DFT results

r2SCAN meta-GGA predicts that MgCuAu6 (P4/mmm) has a Mg-site Vzz of 0.03 ×10²¹ V/m².
r2SCAN+rVV10 predicts that CH6MnN10 (P21/c) has an elastic stiffness constant C11 of 47.8 GPa, an elastic stiffness constant C12 of 16.0 GPa, an elastic stiffness constant C13 of 17.4 GPa, an elastic stiffness constant C22 of 24.7 GPa, an elastic stiffness constant C23 of 16.0 GPa and an elastic stiffness constant C33 of 38.5 GPa.
r2SCAN+rVV10 gives RbLaCl4 (Pnma) an average Rb Bader charge of 0.86 e, an average La Bader charge of 2.14 e and an average Cl Bader charge of -0.75 e.
DFT-LDA predicts that CuCo2Al3 (I4/mmm) (+2.25% shear strain between [100] and [001]) has a mean density of states in a window of roughly ±0.4 eV centred on EF of 0.512 states/eV per atom.
r2SCAN meta-GGA predicts that L21 PrCu2In has an unscreened free-carrier plasma energy ħω_p of 4.30 eV, a lowest plasmon frequency of 12.34 eV, a solar energy absorption of an opaque layer of 46 %, a light transmittance τv of a 10 nm layer of 23 % and a mean imaginary part of the interband dielectric function from 800 to 2500 nm of 26.
DFT (PBEsol) gives Mn2SiSe4 (I-42m) an electron effective mass m* of 1.13 m₀.
DFT (PBEsol) gives RbKSb2S4 (C2) a formation energy of -0.75 eV/atom.
r2SCAN meta-GGA gives Lu3RuO7 (Amm2) a shear modulus G of 85.7 GPa, a Young's modulus of 216 GPa, a Poisson ratio of 0.26, a calculated density of 9.10 g/cm³, an inverse volume compressibility of 141 GPa and an A^U of 0.44.
r2SCAN+rVV10 gives Rb3AgNp2S6 (C2/m) an E(VB) − E(VB−1) in the spin channel of the valence-band maximum of 0.00 eV.
MACE-MPA-0 (machine-learned potential) gives ScTiCu4Ga2 (P4/mmm) a lowest optical phonon frequency at Γ (imaginary shown as negative) of -45.75 1/cm.
r2SCAN meta-GGA predicts that zinc blende aluminum arsenide (F-43m) (-1% biaxial strain in the (111) plane) has an elastic strain energy of 2.537 meV/atom and a direction-averaged in-plane stress σip (positive for tension) of -1.797 GPa.
DFT (PBEsol) predicts that Zr2ZnN (R-3m) has a mean density of states in a window of roughly ±0.2 eV centred on EF of 0.592 states/eV per atom, an average Fermi velocity of 3.321 10⁵ m/s, a G_VRH of 58.92 GPa, an aggregate Young's modulus Y (VRH) of 154.3 GPa, an elastic stiffness c11 of 268.3 GPa and an elastic stiffness c12 of 65.94 GPa.